Calculated properties

HSE06 + SOC predicts that negative charge carriers (e⁻) in Li3As (P6_3/mmc) has a Seebeck coefficient at 600 K (doping 1e+18 per cm³) of -485 μV/K, a Seebeck coefficient at 600 K (doping 1e+19 per cm³) of -290 μV/K and a Seebeck coefficient at 600 K (doping 1e+20 per cm³) of -118 μV/K.